DFT results

C9H11CdClN6O in P-1 by r2SCAN+rVV10 => VB1–VB2 splitting 0.09 eV
Ca2TiO4 in Pnma, F on O's site, site 8d at 0.16 0.54 0.28 by r2SCAN with HSE06 band edges => luminescence band width at 300 K for capture of a hole by the defect with charge 0 0.75 eV